GGA-PBEsol gives SnSi3 (P3m1) a volume of the unit cell of 369.5 Å³, a number of formula units Z of 4 and a volume per atom of 23.09 Å³.